We ran PET-MAD-S 1.6 (machine-learned potential) on SnHfF₆ [No. 225] and found that its conventional cell volume is 691.1 Å³ and its number of formula units Z is 4.